First-principles data

crystal; symmetry; case; method; result
SrPtGa3; I4mm; at 5 GPa; MACE-MPA-0 (machine-learned potential); lowest optical phonon at the zone centre (negative if imaginary) 77.66 cm⁻¹
hexagonal In3Cu2PdLa3; No. 189; -; DFT (r2SCAN); "plasma frequency 2.94 eV; rms Fermi velocity 3.67 ×10⁵ m/s; resistivity times mean free path 21.8 ×10⁻¹⁶ Ω m²; lowest plasma frequency 2.24 eV; highest plasma frequency 3.99 eV; resistivity times mean free path along best axis 11.8 ×10⁻¹⁶ Ω m²"